Calculated properties

Q: What does r2SCAN give for the 99Ru Mössbauer spectrum of NiRuIr3 [P21/m]?
A: The δ(Ru) relative to metallic Ru is -0.14 mm/s, the ruthenium nuclear quadrupole coupling e²Qq is 0.16 mm/s, the Vzz(Ru) is 2.06 ×10²¹ V/m² and the asymmetry parameter of the electric field gradient at Ru is 0.38.

Q: What does r2SCAN give for Al6 Ca5 O24 V4 [I4₁22, no. 98]?
A: The calculated Eg is 3.1 eV.